Calculated properties

Nb2TiGe2 in Pmc2_1 by DFT (r2SCAN) -> unit cell volume 164.5 Å³, number of formula units Z 2, volume per atom 16.45 Å³
C15H18N4 in P-1 by r²SCAN+rVV10 -> unit cell volume (Z = 2) 630.5 Å³
Co2PtMn in P4mm by PET-OMat-S (machine-learned potential) -> unit cell volume 101.2 Å³, number of atoms in the cell 8, volume per atom 12.65 Å³
In3B2As5 in R3m by PET-OMat-S (machine-learned potential) -> unit cell volume (hexagonal axes, 30 atoms) 689.3 Å³